Computed values

Ta₆Mo [C2/m, No. 12]
functional: PBEsol
unit cell volume: 241.9 Å³
number of atoms in the cell: 14